Simulation summary

1. Sr$_2$CuO$_2$Br (R$\bar{3}$m), Br vacancy (VBr): r2SCAN with HSE06 band edges unpaired electrons (charge +1) 0.00, unpaired electrons (charge 0) 1